DFT results

Calculations on In3O [R-3m] with DFT (r2SCAN) yield a unit cell volume (hexagonal axes) of 517.0 Å³, a number of formula units Z of 6 and a volume per atom of 21.54 Å³. With DFT (r2SCAN), we obtain for NaPd3H2 [Cmmm] a unit cell volume of 136.8 Å³, a number of formula units Z of 2 and a volume per atom of 11.40 Å³.